DFT results

| Compound | Space group | System | Functional | Remark | Result |
|---|---|---|---|---|---|
| SrIn2P2 | R-3m | - | optB88-vdW | - | lowest Γ-point phonon frequency excluding acoustic modes (imaginary reported as negative) 59.26 cm^-1 |
| Ba3Mn2O8 (barium hypomanganate) | R-3m | - | spin-polarised G₀W₀@HSE06 | - | HSE06+G0W0 offset of the lowest empty d level above the conduction band minimum 0.00 eV |
| HfSnSi2CGe3 | Cm | - | HSE06 | - | calculated electronic band gap 0.00 eV |
| NaYMgWO6 | P21 | at 300 K | r²SCAN | - | cubic force at classical thermal amplitudes (% of harmonic) 15; four-phonon percentage of the total scattering rate of heat-carrying phonons 4; percentage of κ_lat carried by phonon coherences 10 |
| BaCa4Co2N4 | P4/ncc | - | r²SCAN | - | G-modulus 35.0 GPa; Young modulus 90.2 GPa; Poisson's ratio ν 0.29; crystal density 3.74 g cm⁻³; bulk modulus 70.1 GPa; universal anisotropic index 0.21 |
| Ca3Ag2Ga | P4/mmm | - | r²SCAN | - | unit-cell parameter a 3.616 Å; cell length c 11.37 Å; crystal density 4.534 g cm⁻³; mean distance to the closest neighbouring atom 3.178 Å |
| Ba2NiCu | R3m | - | r²SCAN+rVV10 | metallic, and in good metals electrons carry most of the heat | charge-carrier thermal conductivity LσT at 300 K calculated with r²SCAN 15 W/m-K; B/G ratio 3.04; compressional wave velocity 2.30 km s⁻¹; shear sound velocity 1.10 km s⁻¹; mean sound speed 1.24 km s⁻¹; Debye temp. 114 K; κ_min 0.24 W/m-K |
| melt-quenched amorphous Si0.3C0.3N0.4:H (50 at.% H, 2.302 g/cm3) | - | - | r²SCAN+rVV10 | a learned potential made the glass | Young modulus 139 GPa; average coordination number Z 3.70; avg. bond length 1.734 Å; ΔEf -0.405 eV per atom; hydrostatic stress (compression positive) 13 GPa |
| SrPaO2N | I4/mcm | - | r²SCAN | - | density-of-states mass of conduction electrons 7.5 m₀; electron effective density of states (Nc) at 300 K 5.1e+20 cm⁻³; gap to the next-higher conduction band 0.06 eV; hole effective mass 0.95 m₀; effective hole mass for density of states calculations 1.7 m₀; Nv at 300 K 5.6e+19 cm⁻³ |
| BaCa2RhO5 | Immm | - | r²SCAN | - | root-mean-square displacement of Ba along one axis at 0 K 0.037 Å; root-mean-square displacement of Ca along one axis at 0 K 0.045 Å; root-mean-square displacement of Rh along one axis at 0 K 0.029 Å; root-mean-square displacement of O along one axis at 0 K 0.060 Å |
| SrSm2Se4 | I-42d | - | the study of doping limits (r²SCAN+rVV10, against HSE06's band edges) | - | n-type doping limit below the conduction band minimum 0.26 eV; p-type pinning energy relative to the VBM 1.07 eV |
| MgO (100) [Fm-3m] deposited on SiC2N4 (100) [Pn-3m] | - | - | r²SCAN+rVV10 with HSE06 band edges | - | barrier height for holes going from MgO to SiC2N4 -0.892 eV; barrier height for electrons going from SiC2N4 to MgO 0.238 eV |